Computed values

Task: estimate the PET-OMat-S (machine-learned potential) result for tetragonal CoCrFe6 in I4/mmm.
Answer: lowest Γ-point phonon frequency excluding acoustic modes (imaginary reported as negative) 173.5 cm^-1

Q: What does PET-OMat-S (machine-learned potential) give for K3Na6As2P in Immm (-1.5% biaxial strain in the (010) plane)?
A: The lowest Γ-point phonon frequency excluding acoustic modes (imaginary reported as negative) is 50.36 cm^-1.

Q: What does vdW-DF-cx give for cubic Ru2WZn in Fm-3m?
A: The lowest Γ-point phonon frequency excluding acoustic modes (imaginary reported as negative) is 140.2 cm^-1.

Q: What does PET-MAD-S 1.6 (machine-learned potential) give for monoclinic C3Si3Sn2 in Pm (biaxial ε∥ = +0.5%, (100) plane)?
A: The lowest Γ-point phonon frequency excluding acoustic modes (imaginary reported as negative) is 68.06 cm^-1.

Task: estimate the HSE06 result for monoclinic Al3InN3Sb in Pm (keeping the InAl3N3As lattice).
Answer: lowest Γ-point phonon frequency excluding acoustic modes (imaginary reported as negative) 31.78 cm^-1

Q: What does r2SCAN+D3(BJ) give for LuH2Cl in R-3m (on the lattice of LuH2Br)?
A: The lowest Γ-point phonon frequency excluding acoustic modes (imaginary reported as negative) is 48.83 cm^-1.

Task: estimate the MACE-MPA-0 (machine-learned potential) result for monoclinic Ag2Br4Pb in C2/m (biaxial ε∥ = +1.5%, (010) plane).
Answer: lowest Γ-point phonon frequency excluding acoustic modes (imaginary reported as negative) 20.04 cm^-1

Task: estimate the PBEsol result for pyrite-type N2Si (biaxial ε∥ = -2.4%, (001) plane).
Answer: lowest Γ-point phonon frequency excluding acoustic modes (imaginary reported as negative) 400.1 cm^-1, mean electronic dielectric constant ε∞ 5.475 and directionally averaged long-wavelength refractive index 2.340

Q: What does r2SCAN give for Ba2LaNbO6 in C2/m (+2% uniaxial strain along [100], other dimensions held)?
A: The lowest Γ-point phonon frequency excluding acoustic modes (imaginary reported as negative) is 22.32 cm^-1.

Task: estimate the r2SCAN result for tetragonal ordered CaS0.75Se0.25 in P4/mmm (at 0.5 GPa).
Answer: lowest Γ-point phonon frequency excluding acoustic modes (imaginary reported as negative) 76.93 cm^-1, mean electronic dielectric constant ε∞ 4.729, directionally averaged long-wavelength refractive index 2.175 and birefringence Δn (ne − no) -0.003

Task: estimate the HSE06+D3(BJ) result for 1T-S2Ta (+3.6% [11-20] uniaxial strain, lateral dimensions fixed).
Answer: lowest Γ-point phonon frequency excluding acoustic modes (imaginary reported as negative) 230.5 cm^-1

Q: What does r2SCAN give for rhombohedral Cd4HgSSe4 in R3m (biaxial ε∥ = -0.8%, (0001) plane)?
A: The lowest Γ-point phonon frequency excluding acoustic modes (imaginary reported as negative) is 18.82 cm^-1.

Task: estimate the LDA result for Cd2OS in P3m1 (at 1.5 GPa).
Answer: lowest Γ-point phonon frequency excluding acoustic modes (imaginary reported as negative) 32.49 cm^-1

Q: What does PBEsol give for monoclinic ordered Sr0.5Ba0.5O2 in C2/m?
A: The lowest Γ-point phonon frequency excluding acoustic modes (imaginary reported as negative) is 52.94 cm^-1, the mean electronic dielectric constant ε∞ is 3.548 and the directionally averaged long-wavelength refractive index is 1.884.

Task: estimate the r2SCAN result for tetragonal CsNbSe4Tl2 in I-42m.
Answer: lowest Γ-point phonon frequency excluding acoustic modes (imaginary reported as negative) 23.18 cm^-1, mean electronic dielectric constant ε∞ 5.706, directionally averaged long-wavelength refractive index 2.389 and birefringence Δn (ne − no) -0.375

Q: What does PBEsol give for tetragonal AgCuSe4SiZn in I-4 ((100) biaxial strain, ε∥ = +1%, ε⊥ = 0)?
A: The lowest Γ-point phonon frequency excluding acoustic modes (imaginary reported as negative) is 46.81 cm^-1.

Q: What does r2SCAN+D3(BJ) give for PtTe in R-3m (+0.8% biaxial strain in the (0001) plane)?
A: The lowest Γ-point phonon frequency excluding acoustic modes (imaginary reported as negative) is 86.76 cm^-1.

Task: estimate the SG4 result for orthorhombic CaCu2 in Imma.
Answer: lowest Γ-point phonon frequency excluding acoustic modes (imaginary reported as negative) 100.1 cm^-1

Task: estimate the LDA result for tetragonal AlAsGa4P4 in I-4m2.
Answer: lowest Γ-point phonon frequency excluding acoustic modes (imaginary reported as negative) 71.32 cm^-1

Task: estimate the PET-MAD-S 1.6 (machine-learned potential) result for InCuHgSiS4 in I-4 (on the lattice of AgCuHgSiS4).
Answer: lowest Γ-point phonon frequency excluding acoustic modes (imaginary reported as negative) -73.61 cm^-1

Task: estimate the PBEsol result for trigonal La2O2Se in P-3m1 (at 2 GPa).
Answer: lowest Γ-point phonon frequency excluding acoustic modes (imaginary reported as negative) 107.4 cm^-1, average lattice thermal conductivity at 300 K 12.96 W/mK, 300 K lattice thermal conductivity (LTC) transverse to the c axis 13.63 W/mK, κph ∥ c at 300 K 11.62 W/mK and average κL at 300 K (isotopically pure) 13.26 W/mK

Task: estimate the MACE-MPA-0 (machine-learned potential) result for rhombohedral AgBrCs2 in R3m.
Answer: lowest Γ-point phonon frequency excluding acoustic modes (imaginary reported as negative) 36.47 cm^-1

Task: estimate the r2SCAN result for tetragonal Ag3Pd in I4/mmm.
Answer: lowest Γ-point phonon frequency excluding acoustic modes (imaginary reported as negative) 117.5 cm^-1, 300 K lattice-scattering resistivity in the basal plane 1.817 micro-ohm cm, phonon contribution to the c-axis resistivity at 300 K 1.550 micro-ohm cm, electron-phonon coupling constant λ 0.089 and electron MFP at 300 K 63.02 nm

Q: What does PBEsol give for hexagonal BaNiO3 in P6_3mc (biaxial ε∥ = +1%, (0001) plane)?
A: The lowest Γ-point phonon frequency excluding acoustic modes (imaginary reported as negative) is 41.90 cm^-1.

Q: What does rVV10 give for orthorhombic HRhSe2 in Pmn2_1?
A: The lowest Γ-point phonon frequency excluding acoustic modes (imaginary reported as negative) is 49.06 cm^-1.

Task: estimate the r2SCAN result for monoclinic Pd6Sc4TiV in C2/m (remark: doubtful).
Answer: lowest Γ-point phonon frequency excluding acoustic modes (imaginary reported as negative) -37.33 cm^-1

Task: estimate the MACE-MPA-0 (machine-learned potential) result for Hf2Ni3Si4 in P-3m1.
Answer: lowest Γ-point phonon frequency excluding acoustic modes (imaginary reported as negative) 46.89 cm^-1

Q: What does MACE-MPA-0 (machine-learned potential) give for rhombohedral CdHgSTe in R3m (biaxial ε∥ = -3.6%, (10-10) plane)?
A: The lowest Γ-point phonon frequency excluding acoustic modes (imaginary reported as negative) is 14.76 cm^-1.

Q: What does PBEsol give for BaSrCo2Ga2Sn4 in Amm2 (on the lattice of BaSrPt2Ga2Sn4)?
A: The lowest Γ-point phonon frequency excluding acoustic modes (imaginary reported as negative) is 37.73 cm^-1.

Task: estimate the LDA result for tetragonal BaO4S in I4_1/amd.
Answer: lowest Γ-point phonon frequency excluding acoustic modes (imaginary reported as negative) 65.68 cm^-1

Task: estimate the HSE06 result for ReInAl2 in I4/mmm.
Answer: lowest Γ-point phonon frequency excluding acoustic modes (imaginary reported as negative) 62.47 cm^-1

Task: estimate the SG4 result for orthorhombic CuNiRhZr in Pmmm.
Answer: lowest Γ-point phonon frequency excluding acoustic modes (imaginary reported as negative) 157.2 cm^-1